| compound | space group | theory | result |
|---|---|---|---|
| Dy3TaO7 | #20 | r2SCAN | elastic constant (C11) 191 GPa; elastic constant (C12) 82.7 GPa; elastic constant (C13) 113 GPa; elastic constant (C22) 305 GPa; elastic constant (C23) 117 GPa; elastic constant (C33) 328 GPa |
| BaSr2WO6 | #14 | r2SCAN | elastic constant (C11) 169 GPa; elastic constant (C12) 84.0 GPa; elastic constant (C13) 69.0 GPa; elastic constant (C22) 187 GPa; elastic constant (C23) 54.9 GPa; elastic constant (C33) 145 GPa |
| elpasolite-type (NH4)2NaInF6 | - | r2SCAN | elastic constant (C11) 105 GPa; elastic constant (C12) 23.4 GPa; elastic constant (C44) 16.4 GPa |
| ordered Zr0.5Ti0.5S3 | #6 | r2SCAN+rVV10 | elastic constant (C11) 110 GPa; elastic constant (C12) 22.8 GPa; elastic constant (C13) 11.3 GPa; elastic constant (C22) 165 GPa; elastic constant (C23) 17.7 GPa; elastic constant (C33) 54.4 GPa |
| La4B4Br5 | #12 | r2SCAN+rVV10 | elastic constant (C11) 76.4 GPa; elastic constant (C12) 9.4 GPa; elastic constant (C13) 10.5 GPa; elastic constant (C22) 143 GPa; elastic constant (C23) 20.2 GPa; elastic constant (C33) 35.6 GPa |
| V2Ni2Ga | #65 | r2SCAN | elastic constant (C44) 2.7 GPa; elastic constant (C55) 66.5 GPa; elastic constant (C66) 110 GPa |
| Nb2C | Pbcn | r2SCAN | elastic constant (C11) 418 GPa; elastic constant (C12) 185 GPa; elastic constant (C13) 140 GPa; elastic constant (C22) 388 GPa; elastic constant (C23) 180 GPa; elastic constant (C33) 421 GPa |
| YFe5P3 | Pnma | r2SCAN | elastic constant (C11) 193 GPa; elastic constant (C12) 117 GPa; elastic constant (C13) 47.7 GPa; elastic constant (C22) 215 GPa; elastic constant (C23) 99.5 GPa; elastic constant (C33) 229 GPa |